Calculated properties

DFT (LDA) gives Al2BSb3 (I-4m2) a lowest optical phonon at the zone centre (negative if imaginary) of 54.09 cm⁻¹.

r²SCAN+rVV10 shifted to the HSE06 gap predicts that trigonal TlCaScCl6 (P-31c, trigonal) has an onset of direct absorption at 1 per μm of 4.73 eV, a computed onset above band gap of 0.28 eV, an onset of direct absorption at 10 per μm of 4.90 eV, a direct absorption at 589 nm of 0.00 per μm and an efficiency of an ideal solar cell 0.5 μm thick by direct absorption of 0.0 %.

DFT (r2SCAN) predicts that orthorhombic Ta5Ga13 (Cmmm, orthorhombic) has a states at the Fermi level per eV per atom of its element (Ta 5d) of 0.69, a states at the Fermi level per eV per atom of its element (Ga 4s) of 0.014 and a states at the Fermi level per eV per atom of its element (Ga 4p) of 0.073.

DFT (r2SCAN) gives orthorhombic Cr2NiB2 (Immm, orthorhombic) (T/K = 600) a lattice thermal conductivity (a) of 14 W/(m K), a lattice thermal conductivity (b) of 14 W/(m K) and a lattice thermal conductivity (c) of 13 W/(m K).

DD-r²SCANH gives monoclinic Zn3BiI3 (Pm, monoclinic) a computed band gap of 1.5 eV.

DFT (r2SCAN) predicts that tetragonal LiAg2VO4 (I-4, tetragonal) (remark: without LO-TO splitting) has a top optical phonon of 810 cm-1.

DFT (r2SCAN) gives tetragonal La2AgZn4Ge3 (P-4m2, tetragonal) an interband ε2 (3 eV) of 20 and an interband ε2 (5 eV) of 7.3.

r²SCAN + spin-orbit coupling gives holes in orthorhombic La2SnO2S3 (Pnma, orthorhombic) a Seebeck coefficient at 300 K (doping 1e+18 per cm³) of 492 μV/K, a Seebeck coefficient at 300 K (doping 1e+19 per cm³) of 299 μV/K, a Seebeck coefficient at 300 K (doping 1e+20 per cm³) of 146 μV/K and a Seebeck coefficient at 300 K (doping 1e+21 per cm³) of 79 μV/K.